First-principles data

| Formula | Symmetry | Theory | Result |
|---|---|---|---|
| BaAg3Sb2 | C2/m | r2SCAN+rVV10 | mean Ba Bader volume 28.3 Å^3; mean Ag Bader volume 20.6 Å^3; mean Sb Bader volume 31.6 Å^3 |
| Ti4Ta2C3Sb3 | C2/c | r²SCAN | mean Ti Bader volume 9.6 Å^3; mean Ta Bader volume 13.7 Å^3; mean C Bader volume 13.4 Å^3; mean Sb Bader volume 25.5 Å^3 |
| Ti3Mn2Cu | P4/mmm | r²SCAN | mean Ti Bader volume 11.2 Å^3; mean Mn Bader volume 17.7 Å^3; mean Cu Bader volume 17.8 Å^3 |
| FeCo2 | P-3m1 | r²SCAN | mean Fe Bader volume 10.8 Å^3; mean Co Bader volume 11.5 Å^3 |
| K3Cu(CN)4 (potassium tetracyanidocuprate(I)) | R3c | r²SCAN | mean K Bader volume 21.4 Å^3; mean Cu Bader volume 13.8 Å^3; mean C Bader volume 14.0 Å^3; mean N Bader volume 22.7 Å^3 |
| YSc2ZrN4 | P2/m | r²SCAN | mean Y Bader volume 12.0 Å^3; mean Sc Bader volume 9.1 Å^3; mean Zr Bader volume 11.4 Å^3; mean N Bader volume 14.2 Å^3 |
| CeGe2O6 | C2/c | r²SCAN | mean Ce Bader volume 16.6 Å^3; mean Ge Bader volume 7.9 Å^3; mean O Bader volume 17.0 Å^3 |
| Ag3PS3 | C2/c | r²SCAN | mean Ag Bader volume 20.4 Å^3; mean P Bader volume 14.0 Å^3; mean S Bader volume 24.4 Å^3 |
| C6H18Cl2N6Pt | P21/c | r2SCAN+rVV10 | mean Pt Bader volume 20.8 Å^3; mean C Bader volume 7.2 Å^3; mean N Bader volume 13.8 Å^3; mean H Bader volume 5.2 Å^3; mean Cl Bader volume 29.9 Å^3 |
| Sc2Rh4Pd2B | I4/mmm | r²SCAN | mean Sc Bader volume 9.9 Å^3; mean Rh Bader volume 17.4 Å^3; mean Pd Bader volume 16.9 Å^3; mean B Bader volume 5.8 Å^3 |
| Ho3Ir | Pnma | r²SCAN | mean Ho Bader volume 22.6 Å^3; mean Ir Bader volume 36.3 Å^3 |
| CaRu2Ga3 | P6/mmm | r²SCAN | mean Ca Bader volume 13.8 Å^3; mean Ru Bader volume 20.2 Å^3; mean Ga Bader volume 16.6 Å^3 |